Formula  Space group  Method  Sizes of spin moments (with spin-orbit coupling, Sc) [μB]
Au<sub>4</sub>Sc<sub>4</sub>La<sub>5</sub>  I4/m, #87  DFT (r2SCAN)  0.24